Simulation summary

* In2Ga4As5Sb (P3m1, trigonal): DFT-PBEsol unit cell volume (12 atoms) 307.4 Å³
* Fe6Pd (I4/mmm, tetragonal): DFT-r2SCAN unit cell volume 172.8 Å³, number of atoms in the cell 14
* diamond-structure Pb: rev-vdW-DF2 unit cell volume (8 atoms) 344.2 Å³
* ScAlTeO6 (P312, trigonal): DFT (LDA) unit cell volume 94.59 Å³, number of atoms in the cell 9
* ScNiZn (Cmcm, orthorhombic): DFT-r2SCAN unit cell volume (12 atoms) 183.0 Å³
* Sr3TiFe2O9 (P4/mmm, tetragonal): DFT-r2SCAN unit cell volume (15 atoms) 173.0 Å³
* PbTiSe3 (Pm-3m, cubic): DFT (LDA) unit cell volume 116.8 Å³, number of atoms in the cell 5
* Cu2MoSe4 (P-42m, tetragonal): rev-vdW-DF2 unit cell volume (7 atoms) 165.4 Å³
* CaZr2O4 (Cmcm, orthorhombic): DFT-r2SCAN unit cell volume (Z = 4) 353.6 Å³
* Zn5S2Se2Te (Imm2, orthorhombic): PET-OMAD-S (machine-learned potential) unit cell volume 442.0 Å³, number of formula units Z 2
* TiMoS3Te (P3m1, trigonal): r²SCAN+rVV10 unit cell volume 121.7 Å³, number of formula units Z 1
* MnCoB2 (Pmc2_1, orthorhombic): DFT (LDA) unit cell volume (8 atoms) 60.60 Å³